Calculated properties

When copper gallium selenide (CuGa5Se8) (space group P-42m) (600 K) is calculated with r2SCAN, the lattice thermal conductivity (a) is 3.5 W/(m K), the lattice thermal conductivity (b) is 3.5 W/(m K) and the lattice thermal conductivity (c) is 2.3 W/(m K).